{"compound": "tetragonal Hf4ZrN5", "space_group": "I4/m", "method": "r²SCAN, from the optical spectrum", "Drude plasma frequency [eV]": 8.04}
{"compound": "orthorhombic Na4Bi3", "space_group": "Immm", "method": "r²SCAN, from the optical spectrum", "Drude plasma frequency [eV]": 5.16}
{"compound": "Hg8In", "space_group": "I4/mmm", "method": "r²SCAN, from the optical spectrum", "Drude plasma frequency [eV]": 6.85}
{"compound": "monoclinic Y4Zn2O", "space_group": "C2/m", "method": "r²SCAN, from the optical spectrum", "Drude plasma frequency [eV]": 2.60}
{"compound": "Mn2Fe3Si", "space_group": "I41/amd", "method": "r²SCAN, from the optical spectrum", "Drude plasma frequency [eV]": 2.17}
{"compound": "monoclinic NdHf3S6", "space_group": "C2/m", "method": "r²SCAN+rVV10, from the optical spectrum", "Drude plasma frequency [eV]": 4.22}
{"compound": "tetragonal Na5Sn2Bi", "space_group": "P4/mmm", "method": "r²SCAN+rVV10, from the optical spectrum", "Drude plasma frequency [eV]": 5.26}
{"compound": "trigonal Sc2ZrN3", "space_group": "P-3m1", "method": "r²SCAN, from the optical spectrum", "Drude plasma frequency [eV]": 4.92}